Sc3Co2NiC3 (Cccm) / r2SCAN meta-GGA / magnetic moment 0.00 μB/formula unit
CaScO2 (Fd-3m) / r2SCAN meta-GGA / magnetic moment 0.00 μB/formula unit
Ti2RuOs (Fm-3m) / r2SCAN meta-GGA / magnetic moment 0.00 μB/formula unit
Zr2Ge2N5 (P-3m1) / r2SCAN meta-GGA / magnetic moment 0.00 μB/formula unit
Sc2MnCuSn4 (Amm2) / r2SCAN meta-GGA (remark: another spin order may be lower) / magnetic moment 2.56 μB/formula unit
Ce8BiTh3O24 (P3m1) / r2SCAN meta-GGA (remark: the magnetic order is undecided) / magnetic moment 1.00 μB/formula unit
CdCoAl4O8 (F-43m) / HLE17 (remark: another spin order may be lower) / magnetic moment 3.00 μB/formula unit
GdCu2 (Imma) / r2SCAN meta-GGA (remark: other calculations of this phase find no net moment) / magnetic moment 7.46 μB/formula unit